C6H15N3O7 [P2_1] | r2SCAN+rVV10 | energy above hull 240 meV/atom | cohesive energy 4.27 eV/atom | density 1.56 g/cm³
Rb3TeF [Pm-3m] | r2SCAN+rVV10 | energy above hull 0.0 meV/atom | cohesive energy 3.12 eV/atom | density 4.09 g/cm³ | formation energy with spin-orbit coupling -1.939 eV/atom
CdFe2I2Br6 [P-3] | r2SCAN+U+rVV10 | energy above hull 150 meV/atom | density 4.10 g/cm³ | formation energy with spin-orbit coupling -0.589 eV/atom
K2CuPt2O6 [C2/m] | r2SCAN+U | energy above hull 0.0 meV/atom | density 6.83 g/cm³ | formation energy with spin-orbit coupling -1.140 eV/atom
ZnCr2F12 [P-1] | r2SCAN+U+rVV10 | energy above hull 0.0 meV/atom | density 3.75 g/cm³
Eu2SiS4 [P21/m] | DFT (r2SCAN) | energy above hull 0.0 meV/atom | cohesive energy 4.75 eV/atom | density 4.61 g/cm³; vs experimental value: density = 4.561 g/cm³ (monoclinic, single crystal, calculated from X-ray cell)
lithium nitrate [R-3c] | DFT (r2SCAN) | energy above hull 0.0 meV/atom | cohesive energy 4.01 eV/atom | density 2.42 g/cm³; vs experimental value: density = 2310 kg/m³
CuZnMo2O8 [P1] | r2SCAN+U | energy above hull 17 meV/atom | density 4.33 g/cm³